DFT results

compound  space group  system  functional  remark  result  experiment
Rh5AuGa4  P4/mmm  -  DFT-r2SCAN  -  cell volume per atom 14.0 Å³/atom  -
RbNaPoCl6  P312  -  r2SCAN+rVV10  -  principal EFG component V_zz at the Rb site -0.91 ×10²¹ V/m²; EFG asymmetry parameter η at the Rb site 0.00; unsigned quadrupole coupling constant (QCC) of Rb 2.93 MHz; highest Rb NQR frequency 1.46 MHz; principal EFG component V_zz at the Na site 0.165 ×10²¹ V/m²; EFG asymmetry parameter η at the Na site 0.00  -
WAlSi  P3212  -  DFT-r2SCAN  -  resistivity × MFP, worst axis 23.9 ×10⁻¹⁶ Ω m²  -
In3Al2N5  I-4m2  -  PET-OMat-S (machine-learned potential)  -  cell volume per atom 13.7 Å³/atom  -
Sr5P2O2  Ima2  -  DFT-r2SCAN  -  cell volume per atom 26.0 Å³/atom  -
Ba3ScZr2O9  P-3m1  K_{Ba} (site 2 of 2), 1 in 6  DFT-r2SCAN  -  substitution energy 4.85 eV  -
DyFeGe2  P21/m  -  DFT-r2SCAN  metallic, and in good metals electrons carry most of the heat  B/G 2.25; speed of sound (longitudinal) 4.27 km s⁻¹; sound velocity v_T (shear mode) 2.25 km s⁻¹; Debye sound velocity v_D 2.52 km s⁻¹; Debye temp. 286 K; κ_L,min 0.71 W/(m K)  -
La2Cu2O5  P42/m  -  DFT-r2SCAN  -  formation energy per atom -2.38 eV atom⁻¹  -
MgMnTe4  P21/c  -  DFT-r2SCAN  -  Néel temperature 98 K; magnetic ordering temperature in the mean-field approximation 173 K; Weiss temperature θ_W -198 K; magnon band width 19 meV; maximum magnon velocity 11 km s⁻¹; smallest spin wave velocity 2.7 km s⁻¹  -
Sb4Se3  R-3m  -  r2SCAN+rVV10  -  average vibrational frequency of the antimony atoms 99 cm-1; average vibrational frequency of the selenium atoms 112 cm-1  -
NaHg2GaS4  I-42m  +2.25% biaxial strain in the (001) plane, other dimensions held  SOGGA  -  hole conductivity effective mass (directional harmonic mean) 0.281 m_0; E(ε) − E(0) 8.109 meV per atom; average in-plane normal stress (+ tensile, − compressive) 2.439 GPa  -
TlSe-type TlInS2  I4/mcm  -  DFT-HSE06  -  computed bandgap 1.40 eV  TlInS2 (C2/c): band gap 2.2 eV (indirect)